First-principles data

PET-OMAD-S (machine-learned potential) predicts that monoclinic HgRbS2Tl (P2/c, no. 13) has a volume of 32.8 Å³/atom.